Computed values

Cr$_3$CoY$_4$O$_{12}$ (space group P$\bar{1}$, no. 2) was studied in r2SCAN+U and HSE06, where its frequency of the highest polar LO mode equals 720 cm-1.